Simulation summary

Q: What does r2SCAN+rVV10 give for monoclinic F6 Pt1 Ta1 [C2/m]?
A: The conventional cell volume is 230.1 Å³ and the number of atoms in the cell is 16.

Task: estimate the r2SCAN result for orthorhombic Ba2 Pd1 Sr1 [Immm].
Answer: conventional cell volume (Z = 2) 391.5 Å³